Computed values

We ran r²SCAN+rVV10 on C6H6O2S (space group P2_1/c) and found that its elastic stiffness constant C46 is -1.9 GPa.
When C8H16Br4S4Sn (space group Cmcm) is calculated with r²SCAN+rVV10, the elastic stiffness constant C11 is 22.2 GPa, the elastic stiffness constant C12 is 11.5 GPa, the elastic stiffness constant C13 is 10.4 GPa, the elastic stiffness constant C22 is 16.7 GPa, the elastic stiffness constant C23 is 7.3 GPa and the elastic stiffness constant C33 is 49.5 GPa.